DFT results

* chalcopyrite AgAlTe$_2$, electrons as charge carriers: HSE06 + spin-orbit coupling highest power factor over relaxation time (300 K) 2.0 ×10¹⁰ W/(m K² s), highest power factor over relaxation time (600 K) 16 ×10¹⁰ W/(m K² s), highest power factor over relaxation time (900 K) 41 ×10¹⁰ W/(m K² s)
* trigonal ordered CdTe$_{0.5}$Se$_{0.5}$ (space group #156), electrons as charge carriers: HSE06 + spin-orbit coupling highest power factor over relaxation time (300 K) 1.3 ×10¹⁰ W/(m K² s), highest power factor over relaxation time (600 K) 3.6 ×10¹⁰ W/(m K² s), highest power factor over relaxation time (900 K) 6.5 ×10¹⁰ W/(m K² s)
* orthorhombic Ca$_2$ScGaS$_5$ (space group #36), electrons as charge carriers: r²SCAN + spin-orbit coupling highest power factor over relaxation time (300 K) 4.8 ×10¹⁰ W/(m K² s), highest power factor over relaxation time (600 K) 12 ×10¹⁰ W/(m K² s), highest power factor over relaxation time (900 K) 17 ×10¹⁰ W/(m K² s)
* orthorhombic Cu$_2$SnSeS$_2$ (space group #36), electrons as charge carriers: HSE06 + spin-orbit coupling highest power factor over relaxation time (with a coefficient of at least 100 microvolt per K, 300 K) 1.2 ×10¹⁰ W/(m K² s), highest power factor over relaxation time (with a coefficient of at least 100 microvolt per K, 600 K) 3.9 ×10¹⁰ W/(m K² s)